- Cu1 Mg1 Se2 [P3m1]: AM05 unit cell volume (Z = 1) 92.25 Å³
- As2 Ca1 Hg2 Mg1 [P1]: PBEsol unit cell volume (6 atoms) 142.9 Å³
- Ga1 N3 Sc2 [I4/mmm]: MACE-MPA-0 (machine-learned potential) cell volume 132.8 Å³, number of formula units Z 2, volume per atom 11.07 Å³
- indium selenide iodide [C2/m]: r2SCAN+D3(BJ) cell volume 416.6 Å³, number of atoms in the cell 12
- Hf1 Se4 Ta1 [P2/m]: r2SCAN+D3(BJ) cell volume (6 atoms) 140.5 Å³
- Ge1 Si1 Ti2 [Pmma]: LDA cell volume V (8 atoms) 131.8 Å³, volume per atom 16.47 Å³
- beta-triniobium octabromide: revPBE+D3 unit cell volume (hexagonal axes) 1622 Å³, number of formula units Z 6
- Pd2ZrSn [Fm-3m]: PBE unit cell volume 292.3 Å³, number of atoms in the cell 16, volume per atom 18.27 Å³
- C1 N1 Ti2 [R-3m]: PBE volume of the unit cell (hexagonal axes, 12 atoms) 118.5 Å³
- Al2 Mg1 [Fd-3m]: MEAM (force field) unit-cell volume (Z = 8) 455.3 Å³
- CaZnAsI [P3m1]: PET-MAD-S 1.6+D3(BJ) (machine-learned potential) unit-cell volume (4 atoms) 125.0 Å³
- Ru1 Y2 [Pnnm]: r²SCAN cell volume (Z = 2) 165.4 Å³, volume per atom 27.56 Å³
- B2 NiMn [Pm-3m]: PET-OMat-S (machine-learned potential) volume of the unit cell 24.71 Å³, number of formula units Z 1
- Zr2Al3Ni [R-3m]: BEEF-vdW unit cell volume (hexagonal axes) 301.7 Å³, number of formula units Z 3
- TaNb3N4O4 [Cm]: PBEsol unit-cell volume 321.0 Å³, number of formula units Z 2
- ScGaAl2SiO8 [Cm]: PBE unit cell volume 277.9 Å³, number of atoms in the cell 26